DFT results

orthorhombic Ba₁₁Sb₁₀ [Immm, #71] was studied in r2SCAN+rVV10, where its interband imaginary permittivity ε″ at 3 eV equals 12 and its interband imaginary permittivity ε″ at 5 eV equals 6.8.
Within DFT-r2SCAN, cubic Cs₄NaPu₃O₁₂ [Im-3m, #229] is found to have a conduction-band effective mass of 3.00 m₀.
monoclinic CaYCo [C2/m, #12] was studied in DFT-r2SCAN, where its mean net atomic charge of Ca from Bader analysis equals 1.11 e, its mean net atomic charge of Y from Bader analysis equals 0.64 e and its mean net atomic charge of Co from Bader analysis equals -1.75 e.
Within PBEsol+DMFT, tetragonal Ti₅MoCu₄ [P4/mmm, #123] is found to have a largest screened d-shell local moment in the paramagnetic phase of 0.597 μB, a largest instantaneous d-electron local moment of 1.742 μB and a quasiparticle mass enhancement 1/Z of 1.454.
Within DFT-r2SCAN, monoclinic CoRuCu₁₀ [Cm, #8] (atomic ordering with Imm2 symmetry) is found to have an electronic density of states near the Fermi level (within about 0.4 eV) of 0.502 states/eV per atom, a spin polarization around the Fermi energy of -15.98 % and a largest local spin magnetic moment μ_spin of 1.957 μB.
Within optPBE-vdW, C5H5NTe3 [P-1] is found to have a theoretical Eg of 0.31 eV.
monoclinic Hf₄Fe₂Ga₅ [P2/m, #10] was studied in r2SCAN with spin–orbit coupling, where its spin-only saturation magnetization μ₀M_s equals 0.10 T.
Within HSE06+D3, a freestanding sheet of monoclinic Ge₂PtS₂Te₂ [C2/m, #12] (2 layers thick) is found to have an E_vac − E_VBM of 5.99 eV.